DFT results

With r2SCAN meta-GGA, we obtain for Ta4CoGe in P4/mcc (remark: metallic, and in good metals electrons carry most of the heat) a bulk-to-shear modulus ratio of 1.70, a longitudinal sound velocity v_L of 5.19 km/s, a shear wave velocity of 2.98 km/s, an average elastic wave velocity v_m of 3.31 km/s, a θ_D of 390 K and an amorphous limit of the lattice thermal conductivity of 0.97 W/(m·K).
With r2SCAN+rVV10, we obtain for TaSe3 in P21/m (at 300 K) a phonon frequency below which 50% of the heat is carried for a grain size of 100 nm of 54 cm⁻¹ and a phonon frequency below which 90% of the heat is carried for a grain size of 100 nm of 158 cm⁻¹.